At the LDA level, the (010) facet of La4N2O3 (space group C2/m) (3.7 Å film) shows a surface electron affinity (EA) of 1.78 eV.
At the HSE06 level, the (110) surface of C2H5CdN3O5S (space group P-1) (ending in H over H, H, H, O, O, CN and H, from the bulk band edges) shows a surface electron affinity (EA) of 1.27 eV.
According to PBEsol, the (001) facet of H2InPO5 (space group P-1) (13.0 Å film) has a surface electron affinity (EA) of 4.10 eV.
At the HSE06+D3(BJ) level, a free-standing 2D crystal of Ga4In2Te3Se3 (space group Cm) (1 layer) (remark: doubtful) shows a surface electron affinity (EA) of 3.68 eV.
According to r2SCAN, the (001) surface of Hf7TiO16 (space group P-1) (ending in 2 O over HfTi, from the bulk band edges) has a surface electron affinity (EA) of 3.67 eV.
At the HSE06 level, a (110) thin film of Fe5O8 (about 10 Å thick, with Se for the outermost O) (remark: doubtful) shows an electron affinity (EA) of 5.78 eV.
According to HSEsol+SOC, the (11-20) facet of Au2CaBaAs2 (space group P-3m1) (4.5 Å film) has a surface electron affinity (EA) of 2.77 eV.
At the r2SCAN level, the (001) surface of CdAsP (space group I212121) (ending in P over 2 Cd, from the bulk band edges) shows a surface electron affinity (EA) of 4.52 eV.